Compound, Symmetry, System, Functional, Result
TlSiS3, P-31m, +1.5% biaxial strain parallel to (0001), r2SCAN+D3(BJ), εzz (z normal to the (0001) plane) -0.754 %
R-3m GeSb2Te4(0001) on P63/mmc MoSe2(0001), -, -, r2SCAN+rVV10, W_sep 0.272 J m-2; minimum atom–atom distance between film and substrate 3.67 angstrom; interfacial dipole energy -0.0366 eV
Na10Be4Si4O17, P-43m, -, r²SCAN, second-order elastic constant C11 135 GPa; second-order elastic constant C12 46.3 GPa; second-order elastic constant C44 36.1 GPa
SrNb2O4, Pbcm, "vacant oxygen site (Va(O)), 4d position, fractional coordinates 0.49, 0.65, 0.25", DD-RSH-CAM, (0/-) CTL above the VBM 1.60 eV; (0/-) CTL below the CBM 0.45 eV